Simulation summary

[PET-MAD-S 1.6 (machine-learned potential)] Cu5Au (P2/m, monoclinic): cell volume = 76.11 Å³, number of formula units Z = 1
[r2SCAN+rVV10] La3Si2 (P4/mbm, tetragonal): conventional cell volume (10 atoms) = 279.2 Å³
[r²SCAN] InPd6Y2 (P-3m1, trigonal): unit cell volume = 168.8 Å³, number of atoms in the cell = 9
[r²SCAN] disodium ditungstate (Pnma, orthorhombic): volume of the unit cell (44 atoms) = 557.0 Å³
[r²SCAN] VMoC (P21/c): unit cell volume (Z = 4) = 139.4 Å³
[PBEsol] magnesium silicon nitride (R-3m, rhombohedral): unit-cell volume (hexagonal axes, 12 atoms) = 101.2 Å³
[r²SCAN] hexagonal zinc telluride (P6_3mc, hexagonal): volume of the unit cell (4 atoms) = 114.3 Å³
[r²SCAN] La2CdGe3 (Fmmm): unit cell volume (48 atoms) = 1180 Å³